First-principles data

r2SCAN meta-GGA predicts that ZnSrO (Pbcm) has a formation energy of -1.9 eV/atom. r²SCAN+U+rVV10 shifted to the HSE06 gap predicts that Fe$_2$BaTlBr$_8$ (P1) has a RI at 589 nm (vibration direction 33° from b) of 2.04, a 589 nm refractive index for polarization 44° off the c-axis of 2.07 and a n (λ = 589 nm, E at 27° to a) of 2.21. r2SCAN meta-GGA gives Ta$_2$BiO$_6$F (Imma) a convex hull distance ΔE$_{hull}$ of 75 meV atom⁻¹, an E$_{coh}$ of 6.31 eV/atom, a density of 7.97 g/cm3 and a ΔE$_f$ with SOC of -2.634 eV/atom. r2SCAN meta-GGA gives Mo$_2$W$_3$Nb$_4$ (P$\bar{3}$m1) a V/N of 17 Å³ per atom. r²SCAN+U gives WCrAlO$_6$ (P$\bar{3}$1c) an unsigned quadrupole coupling constant (QCC) of Cr of 0.711 MHz, a highest pure quadrupole resonance frequency of chromium of 0.357 MHz, a W-site V$_{zz}$ of 14.4 ×10²¹ V/m², a η$_Q$(W) of 0.00, an O-site V$_{zz}$ of 4.57 ×10²¹ V/m² and a η$_Q$(O) of 0.80. DFT-LDA gives cubic AlP a V/N of 20 Å³ per atom. r2SCAN meta-GGA predicts that ScFe$_2$CaN$_3$ (P2/m) has a V/N of 13 Å³ per atom. rev-vdW-DF2 gives strontiofluorite (SrF$_2$) an elastic stiffness c33 of 122 GPa, an elastic stiffness c44 of 31.3 GPa and an elastic stiffness c66 of 31.3 GPa. As measured, SrF2 (Fm-3m) has a C44 of 31.3 GPa (CaF2 type, single crystal, 298 K). r²SCAN with HSE06 band edges predicts that a Sc atom occupying a Mg lattice site in AlMgLa$_3$S$_7$ (P6$_3$) has an emission linewidth at 300 K for hole capture by the 0 charge state of 0.35 eV. DD-r²SCANH predicts that ScY$_3$O$_6$ (R$\bar{3}$) has a calculated direct band gap of 7.178 eV. DFT (PBEsol) predicts that CsRbTeSe (P3m1) has a conduction-band effective mass of 0.27 m₀. r2SCAN meta-GGA gives a (11$\bar{2}$0)-oriented surface of RhRu$_5$ (P$\bar{6}$m2) (4.0 Å slab) a specific surface energy of 3.3 J/m².